Computed values

At the the study of a defect in HSE06 (with r2SCAN+rVV10's lattice and size correction) level, interstitial H in Cu₂HgAl₂Te₅ (C222₁, No. 20) shows a HSE06 donor charge transition level below the conduction band minimum of 1.13 eV, a defect acceptor charge transition level (CTL) relative to EV from the HSE06 hybrid functional of 0.56 eV, a deepest defect level from the nearest band edge (HSE06) of 0.56 eV and an E_f(H_i⁺, EF = E_VBM) from HSE06 referenced to H₂(g) of 1.34 eV.